First-principles data

We ran DFT-PBEsol on tetragonal SrVBi2 in #139 (remark: another spin order may be lower) and found that its magnetic moment is 2.90 μB/formula unit.
We ran DFT-PBEsol on tetragonal Co9ZnGa2 in #123 (remark: another spin order may be lower) and found that its magnetic moment is 12.65 μB/formula unit.
When trigonal Al2ZrTe4Br2 in #164 is calculated with r2SCAN+D4, the magnetic moment is 0.00 μB/formula unit.
We ran DFT-r2SCAN on tetragonal Ca2SnGe2 in #127 and found that its magnetic moment is 0.00 μB/formula unit.
When monoclinic Na2ScInS4 in #10 is calculated with DFT-r2SCAN, the magnetic moment is 0.00 μB/formula unit.
When orthorhombic Hf4Zr4N5 in #25 is calculated with DFT-r2SCAN, the magnetic moment is 0.00 μB/formula unit.
When SrLaFe3O7 in Cmm2 is calculated with DFT-r2SCAN (remark: other calculations of this phase find no net moment), the magnetic moment is 5.00 μB/formula unit.
We ran r2SCAN+U on orthorhombic LiV2O4 in #74 and found that its magnetic moment is 3.00 μB/formula unit.